First-principles data

SrCu2SiSSe3 (space group P1) by r2SCAN -> cell volume V 181.9 Å³, number of formula units Z 1